r²SCAN+rVV10 run on Sc₂TeSe₂ (space group Fddd, No. 70), lithium interstitial defect finished: effective volume of one added lithium atom = -1.2 Å3, change in total magnetic moment of the cell on adding one Li atom = 0.00 μB
r²SCAN+rVV10 run on ordered Mg₀.₂Zn₀.₈Te (space group P3m1, No. 156), lithium interstitial defect finished: effective volume of one added lithium atom = 13.4 Å3, change in total magnetic moment of the cell on adding one Li atom = 0.00 μB